Simulation summary

IrSbS0.25Te0.75 [P213], random alloy by hybrid DFT (HSE06) -> calculated Eg 1.47 eV
ordered Mg₀.₂₅Cd₀.₅Zn₀.₂₅Te [#82] by DFT (r2SCAN) -> net magnetization 0.00 μ_B/atom
(0001)-oriented Sc₂Tc₃Ge surface [#194] by RPBE -> energy of nitrogen adsorption with the revised Perdew–Burke–Ernzerhof (RPBE) functional -0.90 eV, energy of oxygen adsorption with the revised Perdew–Burke–Ernzerhof (RPBE) functional -0.78 eV, RPBE adsorption energy difference E_ads(N) − E_ads(O) -0.12 eV
ordered Hf₀.₅Zr₀.₅C [#166] by DFT (r2SCAN) -> ωp (E ∥ a) 3.4 eV, Drude plasma energy ħω_p in the c direction 3.5 eV
monoclinic ZrO₂ [#14], interstitial nickel diffusion, neutral charge state by hybrid DFT (HSE06) -> migration energy barrier Em parallel to the (1 0 0) plane 1.64 eV
La₅AuS₄ [#12] by r2SCAN+rVV10 -> bulk modulus B0 79 GPa
CrMn3Ga2C2 [P3m1] by DFT (r2SCAN) -> product of resistivity and electron mean free path along the least favourable axis 167 ×10⁻¹⁶ Ω m²
CoIr₃ [#139] by DFT (r2SCAN) -> E_form 0.00 eV per atom
Ag₂BiInS₄ [#31] by r2SCAN+rVV10 -> pressure derivative of the band gap -109 meV/GPa, calculated V(dE_g/dV) 3.56 eV, calculated dE_g^dir/d ln V 2.52 eV, hydrostatic bulk modulus 32.8 GPa
Ba₂Ga₆O₁₁ [#58], carbon at the oxygen position, lattice site 8h, frac. coords 0.14 0.95 0.16, in the growth limit where the defect forms most readily by r2SCAN with HSE06 band edges (remark: further charges may be stable) -> defect formation energy with EF halfway between the VBM and CBM 4.27 eV
Sr₂Pt₃LiSb₄ [#115] by MS1 -> electronic density of states near the Fermi level (within about 0.2 eV) 0.345 states/eV per atom
Ta₂C(101̄0) (P3̄m1)/InBi(001) (P4/nmm) interface by r2SCAN+rVV10 -> W_sep 2.44 J m-2, closest atomic contact across the interface 2.54 Å, ΔΦ (Ta₂C relative to InBi) -0.79 eV
CaYCuSe₂S [#63] by GW (G0W0 from r2SCAN) -> quasi-particle pole strength at the valence band top 0.73, quasiparticle weight at the conduction band minimum 0.79
C₁₀H₈BCl₂N₂ [#2] by r2SCAN+rVV10 -> electron DOS effective mass 4.0 m₀, conduction band effective density of states Nc at room temperature 2e+20 cm^-3, energy distance from the lowest conduction band to the next 0.80 eV, hole effective mass mp* 1.9 m₀, hole density-of-states effective mass 3.4 m₀, effective density of states in the valence band at room temperature 1.6e+20 cm^-3
interface between Lu₃Si₅ and CdTe(110) by r2SCAN with HSE06 band edges (remark: this method failed a lab check: a barrier's change between two contacts on one III–V crystal; this method failed a lab check: a barrier's change between two nitrides or other such compounds on Si or Ge) -> n-type Schottky barrier height 0.13 eV, p-type Schottky barrier height 1.12 eV
C₁₄H₆Cl₂CuN₂O₈ [#2] by r2SCAN+rVV10 -> elastic constant C45 1.6 GPa, elastic constant C46 0.0 GPa, elastic constant C56 -2.0 GPa
RbBe₂(BO₃)F₂ [#167] by DFT (r2SCAN) -> electron polaron coupling constant α 3.42, electron-polaron binding energy Eb 196 meV, electron effective mass including polaronic renormalisation 1.2 m₀, averaged LO-phonon energy ELO 54 meV
Zr4O [R-3] by DFT (r2SCAN) -> product of resistivity and electron mean free path along the least favourable axis 55.6 ×10⁻¹⁶ Ω m²
PtAgAu [#12] by DFT (r2SCAN) -> product of resistivity and electron mean free path along the least favourable axis 13.5 ×10⁻¹⁶ Ω m²
HfZr₂C₂ [#156] by r2SCAN+rVV10 -> electronic density of states near the Fermi level (within about 0.2 eV) 0.232 states/eV per atom
HfTa2Sb [Cmcm] by DFT (r2SCAN) -> mean Bader charge on hafnium atoms 1.20 e, mean Bader charge on tantalum atoms 0.17 e, mean Bader charge on antimony atoms -1.54 e
YRh₂NiB [#123] by BLYP -> electronic density of states near the Fermi level (within about 0.2 eV) 0.092 states/eV per atom
MnFeZn [#107] by DFT (r2SCAN) -> net magnetization 2.10 μ_B/atom
a-SiO₂, interstitial copper atom by hybrid DFT (HSE06) (remark: this method failed its lab check; a learned potential made the glass; HSE06 spreads holes too much in silica) -> CTL standard deviation across sites, (+2/+1), relative to E_VBM 0.29 eV, CTL standard deviation across sites, (+1/0), relative to E_VBM 0.19 eV, CTL standard deviation across sites, (0/-1), relative to E_VBM 0.40 eV, CTL standard deviation across sites, (+1/-1), relative to E_VBM 0.16 eV